DFT results

With PBEsol, we obtain for Mg$_5$CdZn$_4$Sn$_2$ [I4/mmm] ((001) in-plane biaxial strain of +0.8%) a lowest optical phonon at the zone centre (negative if imaginary) of 29.61 cm⁻¹.